tetragonal TiPt2O6 in P4_2/mnm, #136 was studied in r²SCAN+U, where its net magnetic moment equals 0.00 μB/formula unit.